Computed values

## Ni₄Ag₃YO₁₂ in Im-3
r²SCAN+U results
wavelength (dip in reflectance): 660 nm
reflectance (dip in reflectance): 28 %